C2Cr2La2N (C2/m)
functional: DFT (r2SCAN)
ΔE_hull: 99 meV atom⁻¹
cohesive energy Ec: 5.47 eV atom⁻¹
total density of states (TDOS) at EF: 0.52 per eV per atom
γ_bare: 8.61 mJ/(mol K²)
ρ_calc: 6.88 g cm⁻³

LaMg5Sc4 (P4/mmm)
functional: DFT (r2SCAN)
ΔE_hull: 30 meV atom⁻¹
cohesive energy Ec: 2.91 eV atom⁻¹
total density of states (TDOS) at EF: 0.91 per eV per atom
γ_bare: 21.6 mJ/(mol K²)
ρ_calc: 2.94 g cm⁻³

Ti4InSnC2 (P-6m2)
functional: DFT (r2SCAN)
ΔE_hull: 0.0 meV atom⁻¹
cohesive energy Ec: 5.75 eV atom⁻¹
total density of states (TDOS) at EF: 0.38 per eV per atom
γ_bare: 7.20 mJ/(mol K²)
ρ_calc: 6.24 g cm⁻³
DFT+SOC formation energy: -0.800 eV atom⁻¹

AuBaSr (Pbca)
functional: DFT (r2SCAN)
ΔE_hull: 11 meV atom⁻¹
cohesive energy Ec: 2.99 eV atom⁻¹
total density of states (TDOS) at EF: 0.92 per eV per atom
γ_bare: 6.51 mJ/(mol K²)
ρ_calc: 5.75 g cm⁻³
DFT+SOC formation energy: -0.569 eV atom⁻¹

MoNbTe8V2 (Pmm2)
functional: r²SCAN+rVV10
ΔE_hull: 76 meV atom⁻¹
cohesive energy Ec: 3.97 eV atom⁻¹
total density of states (TDOS) at EF: 0.29 per eV per atom
γ_bare: 8.3 mJ/(mol K²)
ρ_calc: 6.92 g cm⁻³
DFT+SOC formation energy: -0.406 eV atom⁻¹

AuLaPdRh (Pmmm)
functional: DFT (r2SCAN)
ΔE_hull: 64 meV atom⁻¹
cohesive energy Ec: 4.90 eV atom⁻¹
total density of states (TDOS) at EF: 0.35 per eV per atom
γ_bare: 3.32 mJ/(mol K²)
ρ_calc: 12.02 g cm⁻³
DFT+SOC formation energy: -0.677 eV atom⁻¹

TiW (Cmmm)
functional: DFT (r2SCAN)
ΔE_hull: 77 meV atom⁻¹
cohesive energy Ec: 6.30 eV atom⁻¹
total density of states (TDOS) at EF: 1.13 per eV per atom
γ_bare: 5.32 mJ/(mol K²)
ρ_calc: 11.91 g cm⁻³
DFT+SOC formation energy: 0.034 eV atom⁻¹

As4CrMo (Cm)
functional: DFT (r2SCAN)
ΔE_hull: 74 meV atom⁻¹
cohesive energy Ec: 3.63 eV atom⁻¹
total density of states (TDOS) at EF: 0.19 per eV per atom
γ_bare: 2.64 mJ/(mol K²)
ρ_calc: 7.39 g cm⁻³

AgRu4Zr5 (P4/mmm)
functional: DFT (r2SCAN)
ΔE_hull: 36 meV atom⁻¹
cohesive energy Ec: 6.22 eV atom⁻¹
total density of states (TDOS) at EF: 0.42 per eV per atom
γ_bare: 9.9 mJ/(mol K²)
ρ_calc: 8.98 g cm⁻³

Ca3Ga2 (P4/mbm)
functional: DFT (r2SCAN)
ΔE_hull: 49 meV atom⁻¹
cohesive energy Ec: 2.80 eV atom⁻¹
total density of states (TDOS) at EF: 0.65 per eV per atom
γ_bare: 7.60 mJ/(mol K²)
ρ_calc: 3.07 g cm⁻³

La8As3NSe4 (R-3m)
functional: r²SCAN+rVV10
ΔE_hull: 60 meV atom⁻¹
cohesive energy Ec: 5.67 eV atom⁻¹
total density of states (TDOS) at EF: 0.37 per eV per atom
γ_bare: 13.9 mJ/(mol K²)
ρ_calc: 6.31 g cm⁻³

Tl2NiRh3F12 (R-3m)
functional: r²SCAN+U
ΔE_hull: 51 meV atom⁻¹
total density of states (TDOS) at EF: 0.25 per eV per atom
γ_bare: 10.6 mJ/(mol K²)
ρ_calc: 5.87 g cm⁻³
DFT+SOC formation energy: -1.859 eV atom⁻¹